Computed values

According to optB88-vdW, monoclinic Cd3Zn2Se3STe (Cm, no. 8) has a unit cell volume of 553.6 Å³, a number of formula units Z of 2 and a volume per atom of 27.68 Å³.